formula  symmetry  case  method  remark  result
IrSbS4  C2/m, monoclinic  conduction electrons  r2SCAN+SOC  The undoped crystal's own electrons and holes change the coefficient by 10 μV/K or more up to 10¹⁸ per cm³ at 900 K, and the second set's often at heavier doping and lower temperature too. Those values hang on the gap, and on giving electrons and holes the same relaxation time. r2SCAN usually makes a gap too narrow. HSE06 gives these bands a gap of 1.78 eV  Seebeck coefficient at 900 K (doping 1e+18 per cm³) -612 μV/K; Seebeck coefficient at 900 K (doping 1e+19 per cm³) -554 μV/K; Seebeck coefficient at 900 K (doping 1e+20 per cm³) -360 μV/K; Seebeck coefficient at 900 K (doping 1e+21 per cm³) -179 μV/K
NiPt2  I4/mmm  (101) surface, ending in half a plane of Ni over Pt  r2SCAN  -  outer atoms move out from slab middle (Ni) -0.27 Å